Calculated properties

[r2SCAN+rVV10 shifted to the HSE06 gap] K2PmErTe4 (#10): refractive index at long wavelengths = 2.51, electronic permittivity = 6.30, refractive index at 589 nm = 2.83, birefringence at long wavelengths = 0.183, birefringence at 589 nm = 0.342, onset of direct absorption at 1 per μm = 2.70 eV
[r2SCAN shifted to the HSE06 gap] NdZnSbO (P4/nmm): refractive index at long wavelengths = 3.21, electronic permittivity = 10.3, refractive index at 589 nm = 3.73, birefringence at long wavelengths = 0.159, birefringence at 589 nm = 0.332, onset of direct absorption at 1 per μm = 2.61 eV
[r2SCAN shifted to the HSE06 gap] SrAgAsO4 (Cmcm): refractive index at long wavelengths = 1.80, electronic permittivity = 3.24, refractive index at 589 nm = 1.83, birefringence at long wavelengths = 0.051, birefringence at 589 nm = 0.058, Abbe number = 38
[r2SCAN shifted to the HSE06 gap] NaPtRhO4 (#74): refractive index at long wavelengths = 2.37, electronic permittivity = 5.61, refractive index at 589 nm = 2.51, birefringence at long wavelengths = 0.039, birefringence at 589 nm = 0.041, Abbe number = 11
[r2SCAN+rVV10 shifted to the HSE06 gap] Ca2MgI6 (#162): refractive index at long wavelengths = 1.98, electronic permittivity = 3.91, refractive index at 589 nm = 2.04, birefringence at long wavelengths = 0.028, birefringence at 589 nm = 0.033, Abbe number = 23
[r2SCAN+U shifted to the HSE06 gap] GeWF6 (#148): refractive index at long wavelengths = 1.73, electronic permittivity = 3.00, refractive index at 589 nm = 1.78, birefringence at long wavelengths = 0.029, birefringence at 589 nm = 0.031, onset of direct absorption at 1 per μm = 3.05 eV
[r2SCAN+rVV10 shifted to the HSE06 gap] C8H9NO6 (#7): refractive index at long wavelengths = 1.67, electronic permittivity = 2.80, refractive index at 589 nm = 1.71, birefringence at long wavelengths = 0.206, birefringence at 589 nm = 0.219, Abbe number = 24
[r2SCAN shifted to the HSE06 gap] Cs2Th(AsO4)2 (#141): refractive index at long wavelengths = 1.70, electronic permittivity = 2.89, refractive index at 589 nm = 1.72, birefringence at long wavelengths = 0.021, birefringence at 589 nm = 0.022, Abbe number = 51
[r2SCAN+rVV10 shifted to the HSE06 gap] C28H24Cu2N6O12 (#2): refractive index at long wavelengths = 1.81, electronic permittivity = 3.29, refractive index at 589 nm = 1.86, birefringence at long wavelengths = 0.466, birefringence at 589 nm = 0.525, Abbe number = 21
[r2SCAN shifted to the HSE06 gap + spin-orbit coupling] CsPbScI6 (#149): refractive index at long wavelengths = 2.05, electronic permittivity = 4.21, refractive index at 589 nm = 2.20, birefringence at long wavelengths = 0.095, birefringence at 589 nm = 0.154, Abbe number = 8.1
[r2SCAN+rVV10 shifted to the HSE06 gap] Na3Tb2ScTe6 (C2/m): refractive index at long wavelengths = 2.67, electronic permittivity = 7.15, refractive index at 589 nm = 3.11, birefringence at long wavelengths = 0.209, birefringence at 589 nm = 0.443, onset of direct absorption at 1 per μm = 2.37 eV
[r2SCAN+rVV10 shifted to the HSE06 gap] Ba2SrPbSe4 (#10): refractive index at long wavelengths = 2.47, electronic permittivity = 6.11, refractive index at 589 nm = 2.67, birefringence at long wavelengths = 0.035, birefringence at 589 nm = 0.057, Abbe number = 9.1
[r2SCAN shifted to the HSE06 gap] ZnInF5 (#15): refractive index at long wavelengths = 1.48, electronic permittivity = 2.19, refractive index at 589 nm = 1.49, birefringence at long wavelengths = 0.019, birefringence at 589 nm = 0.021, Abbe number = 74
[r2SCAN shifted to the HSE06 gap] Pa2N2S (#164): refractive index at long wavelengths = 6.80, electronic permittivity = 46.2, refractive index at 589 nm = 2.80, birefringence at long wavelengths = 0.749, birefringence at 589 nm = 0.442, onset of direct absorption at 1 per μm = 0.30 eV
[r2SCAN+rVV10 shifted to the HSE06 gap] (H3O)BF4 (#2): refractive index at long wavelengths = 1.37, electronic permittivity = 1.88, refractive index at 589 nm = 1.37, birefringence at long wavelengths = 0.043, birefringence at 589 nm = 0.043, Abbe number = 150
[r2SCAN+rVV10 shifted to the HSE06 gap] Tl2BaCeCl8 (#47): refractive index at long wavelengths = 2.23, electronic permittivity = 4.99, refractive index at 589 nm = 1.90, birefringence at long wavelengths = 0.162, birefringence at 589 nm = 0.405, onset of direct absorption at 1 per μm = 1.12 eV
[r2SCAN+U shifted to the HSE06 gap] VP2O7 (P-1): refractive index at long wavelengths = 1.81, electronic permittivity = 3.28, refractive index at 589 nm = 1.87, birefringence at long wavelengths = 0.199, birefringence at 589 nm = 0.244, Abbe number = 17
[r2SCAN shifted to the HSE06 gap] Na2CuInF7 (#62): refractive index at long wavelengths = 1.42, electronic permittivity = 2.02, refractive index at 589 nm = 1.43, birefringence at long wavelengths = 0.028, birefringence at 589 nm = 0.032, Abbe number = 71
[r2SCAN+U shifted to the HSE06 gap] Ta2VO6 (C2/m): refractive index at long wavelengths = 2.09, electronic permittivity = 4.35, refractive index at 589 nm = 2.16, birefringence at long wavelengths = 0.177, birefringence at 589 nm = 0.214, onset of direct absorption at 1 per μm = 2.80 eV
[r2SCAN shifted to the HSE06 gap] HfAs2O7 (#14): refractive index at long wavelengths = 1.69, electronic permittivity = 2.86, refractive index at 589 nm = 1.71, birefringence at long wavelengths = 0.019, birefringence at 589 nm = 0.020, Abbe number = 50
[r2SCAN shifted to the HSE06 gap] NaBrF2 (#194): refractive index at long wavelengths = 1.59, electronic permittivity = 2.54, refractive index at 589 nm = 1.62, birefringence at long wavelengths = 0.422, birefringence at 589 nm = 0.456, Abbe number = 37
[r2SCAN shifted to the HSE06 gap] Ba7Nb3O15 (P1): refractive index at long wavelengths = 2.01, electronic permittivity = 4.06, refractive index at 589 nm = 2.09, birefringence at long wavelengths = 0.082, birefringence at 589 nm = 0.141, onset of direct absorption at 1 per μm = 2.32 eV
[r2SCAN+rVV10 shifted to the HSE06 gap] C5H11F3N2 (#2): refractive index at long wavelengths = 1.56, electronic permittivity = 2.45, refractive index at 589 nm = 1.58, birefringence at long wavelengths = 0.171, birefringence at 589 nm = 0.185, Abbe number = 46
[r2SCAN+rVV10 shifted to the HSE06 gap] Tl2PrBiS4 (#10): refractive index at long wavelengths = 3.03, electronic permittivity = 9.21, refractive index at 589 nm = 3.59, birefringence at long wavelengths = 0.054, birefringence at 589 nm = 0.150, onset of direct absorption at 1 per μm = 1.96 eV